CaPtZn [P6_3/mmc, No. 194] by r2SCAN meta-GGA => interband ε2 (0.5 eV) 8.4, interband ε2 (0.75 eV) 22, interband ε2 (1 eV) 16, interband ε2 (1.25 eV) 8.2, interband ε2 (1.5 eV) 10, interband ε2 (2 eV) 17
Mg6PtAg [R-3m] by r2SCAN meta-GGA => interband ε2 (3 eV) 7.1, interband ε2 (5 eV) 2.8
Ti5Ta2Co2Zn [P4/mbm, No. 127] by r2SCAN meta-GGA => interband ε2 (3 eV) 20, interband ε2 (5 eV) 8.6
Y4IrPd3 [P4/mmm] by r2SCAN meta-GGA => interband ε2 (0.5 eV) 38, interband ε2 (0.75 eV) 13, interband ε2 (1 eV) 12, interband ε2 (1.25 eV) 14, interband ε2 (1.5 eV) 13, interband ε2 (2 eV) 8.6